Computed values

We ran r2SCAN on La<sub>2</sub>Pd<sub>3</sub>AuAs<sub>4</sub> (space group P-4m2, #115) and found that its interband ε2 (0.5 eV) is 52, its interband ε2 (0.75 eV) is 39, its interband ε2 (1 eV) is 33, its interband ε2 (1.25 eV) is 19, its interband ε2 (1.5 eV) is 14 and its interband ε2 (2 eV) is 15.